neodymium nitride(311) (space group No. 225) (outermost layer half a layer of Nd, subsurface N, from the bulk band edges) was studied in r2SCAN (remark: 4f levels left out), where its CBM depth below vacuum equals 2.30 eV.
Rb₂AgCuBr₄Cl₂ (space group No. 139) was studied in r2SCAN+U+rVV10, where its principal component of the electric field gradient at the copper site equals -6.15 ×10²¹ V/m², its EFG asymmetry parameter η at the Cu site equals 0.00, its abs(CQ) for Cu equals 32.7 MHz, its frequency of the uppermost Cu NQR line equals 16.3 MHz, its principal component of the electric field gradient at the bromine site equals 46.3 ×10²¹ V/m² and its EFG asymmetry parameter η at the Br site equals 0.01.
CePdAs (space group No. 194) was studied in r2SCAN, where its principal component of the electric field gradient at the arsenic site equals -8.08 ×10²¹ V/m², its EFG asymmetry parameter η at the As site equals 0.00, its abs(CQ) for As equals 60.8 MHz and its frequency of the uppermost As NQR line equals 30.4 MHz.
the junction between In₀.₁₂₅Ga₀.₈₇₅As₀.₆₈₇₅P₀.₃₁₂₅ and In₀.₄₃₇₅Al₀.₀₆₂₅Ga₀.₅P, coherently strained to (001)-oriented GaAs was studied in HSE06 + SOC, where its conduction band offset Ec(In₀.₄₃₇₅Al₀.₀₆₂₅Ga₀.₅P) − Ec(In₀.₁₂₅Ga₀.₈₇₅As₀.₆₈₇₅P₀.₃₁₂₅) equals 0.228 eV, its valence band offset Ev(In₀.₁₂₅Ga₀.₈₇₅As₀.₆₈₇₅P₀.₃₁₂₅) − Ev(In₀.₄₃₇₅Al₀.₀₆₂₅Ga₀.₅P) equals 0.390 eV, its computed energy gap of In₀.₁₂₅Ga₀.₈₇₅As₀.₆₈₇₅P₀.₃₁₂₅ equals 1.439 eV and its computed energy gap of In₀.₄₃₇₅Al₀.₀₆₂₅Ga₀.₅P equals 2.058 eV.
Within LAK, CsCuCl₂ (space group No. 129) (remark: doubtful) is found to have a hole conductivity effective mass (directional harmonic mean) of 2.937 m0.
NbBO4 (space group I41/amd) (temperature: 300) was studied in HSE06, where its HSE06 κph(300 K) along the crystallographic c axis from the Peierls–Boltzmann equation equals 49.71 W m-1 K-1.
SrAlRuO₆ (space group No. 149) (at T = 600 K) was studied in r2SCAN, where its grain-interior phonon thermal conductivity parallel to a at 100 nm grain size equals 1.9 W m-1 K-1, its intragranular κ_lat along the b axis (grain size 100 nm) equals 1.9 W m-1 K-1 and its phonon thermal conductivity in the c direction inside one 100 nm grain equals 1.1 W m-1 K-1.
Zn₂(BO₃)Br (space group No. 167) was studied in r2SCAN, where its Zn 3d electron count per atom (filled states) equals 9.9, its Zn 3d-band center vs. VBM (occupied states) equals -4.41 eV, its B 2p electron count per atom (filled states) equals 1.0, its B 2p-band center vs. VBM (occupied states) equals -4.60 eV, its O 2p electron count per atom (filled states) equals 5.2 and its O 2p-band center vs. VBM (occupied states) equals -3.27 eV.
Ge on Zr's site next to Sc on Zr's site in monoclinic ZrO2 (space group P21/c) was studied in PBE0 (remark: the host may rearrange around Ge_Zr–Sc_Zr(+1)), where its pair binding energy (energy cost of separating the pair) for (Ge_{Zr}–Sc_{Zr})• formed from Ge_{Zr}• + Sc_{Zr}× equals 0.32 eV.
Ca₆S₅ (space group No. 12) was studied in r2SCAN+rVV10, where its elastic constant C44 equals 42.0 GPa, its elastic constant C55 equals 42.6 GPa, its elastic constant C66 equals 37.2 GPa, its elastic constant C15 equals -6.9 GPa, its elastic constant C25 equals 6.8 GPa and its elastic constant C35 equals 0.2 GPa.
ZrSn₃TeS₇ (space group No. 6) was studied in rev-vdW-DF2, where its DOS within ~0.4 eV of EF equals 0.135 states/eV per atom and its energy relative to the composition-weighted average of ZrSn₃S₈ and ZrSn₃Te₈ in their P2/m forms equals 3.945 meV atom⁻¹.
NbVRu₄Zn₂ (space group No. 123) (2/2 superlattice) was studied in r2SCAN, where its volume per atom equals 14.0 Å³/atom.
Beryllium incorporated on the boron sublattice in alpha-neodymium metaborate (Wyckoff 4e, x = 0, y = 0.78, z = 0.25) was studied in r2SCAN with HSE06 band edges (remark: further charges may be stable; 4f levels left out), where its (-1/0) level relative to the valence band maximum equals 1.33 eV and its (-1/0) level's depth below the conduction band minimum equals 6.05 eV.
RaGe7P12 (space group R-3) was studied in r2SCAN, where its ΔEf equals -0.22 eV atom⁻¹.
Lu₂ZrO₅ (space group No. 15) was studied in AK13 (remark: doubtful), where its hole conductivity effective mass (directional harmonic mean) equals 2.783 m0.
Within r2SCAN, Ta₄MoS₈ (space group No. 194) is found to have an electronic density of states N(EF) with SO coupling of 0.10 per eV per atom.